formula, symmetry, functional, result
Rb2MnU2Se6, C2/m, r²SCAN+rVV10, saturation magnetic polarisation Js 0.30 T; electron spin polarisation at εF 100 %
Zn₂Rh₉Fe, P4/mmm, DFT (r2SCAN), saturation magnetic polarisation Js 0.35 T; electron spin polarisation at εF -9 %
NpFr₃Cl₆, C2/m, r²SCAN+U, saturation magnetic polarisation Js 0.11 T
AlMn₅Zr, Pnma, DFT (r2SCAN), saturation magnetic polarisation Js 0.23 T; electron spin polarisation at εF -18 %
Sn₃FeV₁₂, Pmmm, DFT (r2SCAN), saturation magnetic polarisation Js 0.072 T; electron spin polarisation at εF -18 %
Ga₅InBa₁₂, C2/m, DFT (r2SCAN), saturation magnetic polarisation Js 0.031 T; electron spin polarisation at εF -2 %
RbLi4Zn3F12, Im-3, DFT (r2SCAN), saturation magnetic polarisation Js 0.054 T; electron spin polarisation at εF -100 %
In₃Zr₁₂Sb, Pmmm, DFT (r2SCAN), saturation magnetic polarisation Js 0.081 T; electron spin polarisation at εF 23 %
C16H13Cl5CoN4, P-1, r²SCAN+rVV10, saturation magnetic polarisation Js 0.079 T
CsKEu2Sb2, P4mm, r²SCAN+rVV10, saturation magnetic polarisation Js 0.63 T
FeMnV₆, Pm-3, DFT (r2SCAN), saturation magnetic polarisation Js 0.19 T; electron spin polarisation at εF -17 %
EuPb₂S₃, P-3m1, r²SCAN+rVV10, saturation magnetic polarisation Js 0.52 T